Q: What does DFT (r2SCAN) give for RhBO3 in R-3c, #167?
A: The electron mass (in the ab plane) is 1.8 m_e and the electron mass (along c) is 2.2 m_e.

Task: estimate the hybrid DFT (HSE06) result for CuV3O8 in Cm.
Answer: sizes of the largest moments within atomic spheres (Cu) 0.76 μB and sizes of the largest moments within atomic spheres (V) 0.53 μB

Task: estimate the DFT (r2SCAN) result for Mn3NiP2 in Pmc21, #26.
Answer: log moment slope with log volume 1.16 and hydrostatic bulk modulus 97.5 GPa

Q: What does DFT (r2SCAN) give for the Ti2Pd2InBi (211) surface in I-42d, #122 (Pd termination above TiBi and Pd, from the bulk band edges)?
A: The surface ionization energy is 4.41 eV.

Task: estimate the r2SCAN+rVV10 result for MnCr2Se6 in C2/m.
Answer: site moments (Mn) 3.23 μB and site moments (Cr) 2.69 μB

Q: What does DFT (r2SCAN) give for TiTaP2 in P-3m1, #164?
A: The mean Bader basin volume (Ti) is 9.7 Å³, the mean Bader basin volume (Ta) is 13.4 Å³ and the mean Bader basin volume (P) is 19.9 Å³.

Q: What does r2SCAN+rVV10 shifted to the HSE06 gap give for IOCl in P21/c, #14?
A: The refractive index at long wavelengths is 2.24, the electronic permittivity is 5.01, the refractive index at 589 nm is 2.39, the birefringence at long wavelengths is 0.569, the birefringence at 589 nm is 0.689 and the onset of direct absorption at 1 per μm is 2.91 eV.

Task: estimate the DFT (r2SCAN) result for Hg2GeSiAs4 in I-4, #82.
Answer: volume 24.7 Å³ per atom